Simulation summary

KHg4BiAs2 (space group P4mm) by DFT (PBEsol) (remark: doubtful: the cell and its end members may not have kept one structure) → energy relative to the composition-weighted average of KHg₄Bi₃ and KHg₄As₃ in their P4/mmm forms 23.02 meV atom⁻¹